Calculated properties

According to r2SCAN meta-GGA, GdYbAgS3 (C2/m) has a Bader volume averaged over Ag sites of 19.4 Å3, a Bader volume averaged over Gd sites of 16.4 Å3, a Bader volume averaged over Yb sites of 16.6 Å3 and a Bader volume averaged over S sites of 26.2 Å3.

At the AM05 level, Mg₂CaP₂O₈ (P3̄) (remark: doubtful: it includes the strain energy of another functional's geometry) shows an E_f of -2.64 eV atom⁻¹.

According to r2SCAN meta-GGA, PtPdSr₂As₂ (Pc) has an E_f of -1.13 eV atom⁻¹.

According to r²SCAN+rVV10, VSrRbSe₄ (P2₁/m) has a principal component of the electric field gradient at the rubidium site of 1.56 ×10²¹ V/m², an asymmetry parameter η of the Rb EFG tensor of 0.02, a Rb quadrupolar coupling constant C_Q (absolute value) of 5.03 MHz, a highest NQR transition frequency for Rb of 2.51 MHz, a principal component of the electric field gradient at the strontium site of 3.75 ×10²¹ V/m² and an asymmetry parameter η of the Sr EFG tensor of 0.71.